DFT results

compound, space group, functional, average spin moment per Gd atom including induced moments [Bohr magnetons]
GdHBrF, #166, r2SCAN+rVV10, 7